DFT results

## Pm-3m RuAl(100) on Fm-3m GeTe(100)
r2SCAN+rVV10 results
remark: this method failed a lab check: work of separation
work of separation (WoS): 3.93 J/m^2

## Ba3CaMg (Pm-3m)
r2SCAN results
saturation magnetic polarisation J_s: 0.017 T
degree of spin polarisation at the Fermi energy: 25 %